First-principles data

According to DFT (r2SCAN), B2K3O12Ta3 [P-62m, no. 189] has an isochoric specific heat at 298 K of 0.416 J/(g K). According to r²SCAN+rVV10, a-(ZrO2)0.876(Ta2O5)0.124 (remark: a learned potential made the glass) has a density of 6.14 g/cm³. According to DD-RSH-CAM, P vacancy in HgGa4P4Se [R3m] (site 3a at 0 0 0.05) (remark: further charges may be stable) has a transition level above valence band (+1/0) of 0.78 eV, a transition level below conduction band (+1/0) of 0.97 eV, a transition level above valence band (0/-1) of 1.07 eV, a transition level below conduction band (0/-1) of 0.68 eV, a transition level above valence band (-1/-3) of 1.72 eV and a transition level below conduction band (-1/-3) of 0.03 eV. At the hybrid DFT (HSE06) level, Zr replacing Ta (Zr_{Ta}) in BiLi2O6Ta [R3, no. 146] (1/7 substitution) shows a net spin moment of the cell of 1 μB.